DFT results

monoclinic Bi2SbS4I (C2/m, #12)
functional: r²SCAN+rVV10
average Bi Bader charge: 1.32 e
average Sb Bader charge: 1.30 e
average S Bader charge: -0.86 e
average I Bader charge: -0.50 e